Compound & Space group & Method & Extinction coefficient k of the film at 248 nm & Refractive index n of the film at 248 nm \\
\hline
Y2V3O9 & P21 & r2SCAN+U with the gap of HSE06, with independent particles & 0.86 & 2.81 \\